Simulation summary

We ran r²SCAN on PdCd (space group P-6m2) and found that its volume of the unit cell (Z = 1) is 34.75 Å³. We ran HSE on Na2ZnSnSTe3 (space group Cm) and found that its volume of the conventional unit cell is 528.4 Å³ and its number of atoms in the cell is 16. When Pt5Hg2AlSi7 (space group R3m) is calculated with r²SCAN, the unit cell volume (hexagonal axes, 45 atoms) is 772.2 Å³ and the volume per atom is 17.16 Å³. We ran r²SCAN on ordered ZnSe0.25Te0.75 (space group P4/mmm) and found that its cell volume (8 atoms) is 179.6 Å³. When CsHgBr (space group Fmmm) is calculated with r²SCAN+rVV10, the conventional cell volume is 1014 Å³ and the number of formula units Z is 8. We ran HSE on Fe3PdNi12 (space group P4/mmm) and found that its conventional cell volume is 183.6 Å³ and its number of atoms in the cell is 16. We ran PET-MAD-S 1.6 (machine-learned potential) on titanium dioxide (space group P4_2/nmc) and found that its unit-cell volume is 59.41 Å³ and its number of formula units Z is 2. We ran AM05 on LiAgLuBiTe4 (space group P2/m) and found that its volume of the conventional unit cell (8 atoms) is 223.4 Å³. When Ba2Ti2O5 (space group Pmmm) is calculated with GGA-PBEsol, the cell volume V (9 atoms) is 125.7 Å³. When InGaS2 (space group P6_3mc) is calculated with PET-OMAD-S+D3(BJ) (machine-learned potential), the volume of the conventional unit cell is 178.8 Å³, the number of formula units Z is 2 and the volume per atom is 22.34 Å³. When BaCaScNbO6 (space group R3) is calculated with HSE, the cell volume (hexagonal axes, 30 atoms) is 397.4 Å³ and the volume per atom is 13.25 Å³. When SrCa2Ga4 (space group Immm) is calculated with r²SCAN, the volume of the conventional unit cell is 367.9 Å³ and the number of atoms in the cell is 14.